{"compound": "TaSbO4", "space_group": "Pna21", "method": "r2SCAN+rVV10", "total spin moment per formula unit [μB]": 0.00}
{"compound": "RbScP4O12", "space_group": "C2/c", "method": "r2SCAN+rVV10", "total spin moment per formula unit [μB]": 0.00}